compound	symmetry	functional	remark	total moment μ$_{tot}$ [μB per formula unit]
cubic Cs$_{2}$Pt	Pn$\bar{3}$m, cubic	r2SCAN+rVV10	-	0.00
cubic Mg$_{2}$PtGa	Fm$\bar{3}$m, cubic	DFT-r2SCAN	-	0.00
monoclinic CaReN$_{3}$	C2/c, monoclinic	DFT-r2SCAN	-	0.00
tetragonal BiScO$_{4}$	I4$_{1}$md, tetragonal	DFT-r2SCAN	-	0.00
orthorhombic MgVSiO$_{4}$	Imma, orthorhombic	r2SCAN+U	-	0.00
monoclinic Rb$_{3}$CePu$_{2}$Te$_{6}$	C2/m, monoclinic	r2SCAN+rVV10	-	0.00
BiVSe4	P-6m2	DFT-PBE	another spin order may be lower	1.01
ZnTiSb2O6	P21/c	r2SCAN+rVV10	-	0.00
Mn2STe	R-3m	SCAN	-	0.00
rhombohedral Ba$_{2}$MgIrO$_{6}$	R$\bar{3}$m, rhombohedral	DFT-HSE06	-	0.00
tetragonal K$_{2}$CdGeO$_{4}$	I$\bar{4}$, tetragonal	r2SCANh	-	0.00
triclinic NiFeO(AsO$_{4}$)	P$\bar{1}$, triclinic	r2SCAN+U	-	3.00